- Ca1 Mg2 Sr2 (space group P4/mbm, #127): DFT-r2SCAN DOS at the Fermi level 0.98 per eV per atom
- Ir2 Rh1 (space group P-3m1, #164): DFT-r2SCAN DOS at the Fermi level 0.92 per eV per atom
- Ca3PdPt6B2 (space group R-3m): DFT-r2SCAN DOS at the Fermi level 0.18 per eV per atom
- Ba4 Br3 Ge1 (space group P2/c, #13): r2SCAN+rVV10 DOS at the Fermi level 0.35 per eV per atom
- Fe1 Hf3 Ru2 (space group P4/mmm, #123): DFT-r2SCAN DOS at the Fermi level 0.24 per eV per atom
- VCuGa (space group I4mm): DFT-r2SCAN DOS at the Fermi level 0.41 per eV per atom
- As3 In4 Te1 (space group I-42m, #121): r2SCAN+rVV10 DOS at the Fermi level 0.30 per eV per atom
- Ag2CrO2 (space group P-3m1): r2SCAN+U DOS at the Fermi level 0.31 per eV per atom
- Ni2 Pt1 Zr5 (space group I4/mcm, #140): DFT-r2SCAN DOS at the Fermi level 1.09 per eV per atom
- Co2 Se3 Ta1 (space group P2<sub>1</sub>/m, #11): r2SCAN+rVV10 DOS at the Fermi level 0.044 per eV per atom
- YZr2Ni9 (space group P4/mmm): DFT-r2SCAN DOS at the Fermi level 0.25 per eV per atom
- RbPb2F7 (space group Cmmm): DFT-r2SCAN DOS at the Fermi level 0.23 per eV per atom
- Hf1 Ni4 Zn8 (space group I4/mmm, #139): DFT-r2SCAN DOS at the Fermi level 0.49 per eV per atom
- Pd5Au5In2 (space group C2/m): DFT-r2SCAN DOS at the Fermi level 0.33 per eV per atom
- Au2 Ga6 Pd1 (space group Immm, #71): DFT-r2SCAN DOS at the Fermi level 0.36 per eV per atom
- Ag2 Sc8 Sn1 (space group C2/m, #12): DFT-r2SCAN DOS at the Fermi level 0.62 per eV per atom
- C3 Sb3 Ta4 Ti2 (space group C2/c, #15): DFT-r2SCAN DOS at the Fermi level 0.26 per eV per atom
- Al1 Mo3 Nb3 Sn1 (space group R3, #146): DFT-r2SCAN DOS at the Fermi level 0.50 per eV per atom
- Br2 Cl2 Ir1 (space group P2/m, #10): r2SCAN+rVV10 DOS at the Fermi level 0.57 per eV per atom
- Ca2LaSe3 (space group Immm): r2SCAN+rVV10 DOS at the Fermi level 0.34 per eV per atom
- B4 Os1 Y1 (space group Pbam, #55): DFT-r2SCAN DOS at the Fermi level 0.14 per eV per atom
- Au1 Pt2 Zn8 (space group Immm, #71): DFT-r2SCAN DOS at the Fermi level 0.25 per eV per atom
- Ni2 Pt1 Rh1 (space group I-4m2, #119): DFT-r2SCAN DOS at the Fermi level 0.89 per eV per atom
- Ba2 In2 Zn1 (space group C2/m, #12): DFT-r2SCAN DOS at the Fermi level 0.68 per eV per atom